{"formula": "orthorhombic Mo2Co3Al", "sg": "Cmmm, orthorhombic", "xc": "EAM (force field)", "remark": "doubtful: it relaxed to a cell whose proportions differ from the given one's by over 8%", "volume of the conventional unit cell [Å³]": 163.9, "number of atoms in the cell": 12, "volume per atom [Å³]": 13.66}